Rb2NaRhF6 (Fm-3m)
functional: PET-OMAD-S (machine-learned potential)
bulk modulus: 42 GPa

Mg$_2$NiTa$_2$O$_8$ (C2/c)
functional: r2SCAN+U
bulk modulus: 160 GPa

AlSb (aluminum antimonide) (Pa$\bar{3}$)
functional: GGA-PBEsol
bulk modulus: 54 GPa
experiment: AlSb (zincblende, F-43m): bulk modulus = 58 GPa

ZnIn2Te2Se2 (P1)
functional: r2SCAN+rVV10
bulk modulus: 35 GPa

W$_7$N (C2/m)
functional: r²SCAN
bulk modulus: 332 GPa

KPd2H (Fd-3m)
functional: MACE-MPA-0 (machine-learned potential)
bulk modulus: 61 GPa

La2Rh2AlSi (P4mm)
functional: HSE
bulk modulus: 66 GPa

HfSiO$_4$ (hafnium silicate) (P2$_1$/m)
functional: r²SCAN
bulk modulus: 156 GPa

Li2BaSn2Te4 (R-3m)
functional: r2SCAN+rVV10
bulk modulus: 36 GPa

LaTeCl (Pnma)
functional: r2SCAN+rVV10
bulk modulus: 62 GPa

C$_6$H$_8$GdNO$_9$S (P$\bar{1}$)
functional: r2SCAN+rVV10
bulk modulus: 24 GPa

IrPTe (Pca2$_1$)
functional: r²SCAN
bulk modulus: 164 GPa

chalcopyrite copper gallium diselenide
functional: r²SCAN
bulk modulus: 70 GPa
experiment: bulk modulus = 71 GPa (chalcopyrite)

NaGdFeH$_6$ (F$\bar{4}$3m)
functional: r²SCAN
bulk modulus: 73 GPa

Sc$_4$RuNi (I422), P = 4 GPa
functional: r²SCAN
bulk modulus: 109 GPa

ZnWN2 (P63mc)
functional: r²SCAN
bulk modulus: 269 GPa